Computed values

| formula | space group | case | functional | remark | result |
|---|---|---|---|---|---|
| alpha-quartz GeO2 | P3_121, no. 152 | defect pair of an oxygen vacancy defect and a phosphorus atom occupying a germanium lattice site (VO–PGe) | HSE06 | - | net spin moment (charge +1) 0 μB; net spin moment (charge -1) 0 μB |
| C | Fd-3m | vacancy of C next to a vacancy of C | HSE06 | another spin is within 0.1 eV | net spin moment (charge 0) 2 μB; net spin moment (charge -1) 1 μB |
| Si | - | defect pair of an interstitial fluorine atom and a substitutional germanium atom (F_i–Ge_Si) | HSE06 | - | net spin moment (charge +1) 0 μB; net spin moment (charge -1) 0 μB |
| rutile SnO2 | P42/mnm | Ga on Sn's site next to N on O's site | HSE06 | - | net spin moment (charge -1) 1 μB |